Computed values

| crystal | space group | system | theory | Ir isomer shift δ (vs. Ir metal) [mm/s] |
|---|---|---|---|---|
| IrPdAl2 | P4/mmm | 193Ir Mössbauer spectrum | r²SCAN | -0.16 |
| tetragonal Sc4IrBi2 intermetallic | I4/mcm | Mössbauer signal from 193Ir nuclei | r²SCAN | 2.11 |
| trigonal SrIrV2O8 (strontium iridium vanadium oxide) | P-3m1 | Mössbauer signal from 193Ir nuclei | r²SCAN | -0.86 |
| orthorhombic Hf3IrGa3 intermetallic | Cmcm | Mössbauer signal from 193Ir nuclei | r²SCAN | 0.37 |
| MgRhIrO6 | P-31c | 193Ir Mössbauer spectrum | r²SCAN | 0.40 |
| tetragonal BaCoIrGe2 (barium cobalt iridium germanide) | I-4m2 | Mössbauer signal from 193Ir nuclei | r²SCAN | 0.05 |
| AgRhIrO6 | P-31c | 193Ir Mössbauer spectrum | r²SCAN | 0.61 |
| trigonal Zr3Ir2 intermetallic | P-3m1 | Mössbauer signal from 193Ir nuclei | r²SCAN | 2.34 |
| orthorhombic VMnCoIr intermetallic | Pmmm | Mössbauer signal from 193Ir nuclei | r²SCAN | 1.51 |
| orthorhombic Ni2IrPd intermetallic | Pmmm | Mössbauer signal from 193Ir nuclei | r²SCAN | 0.69 |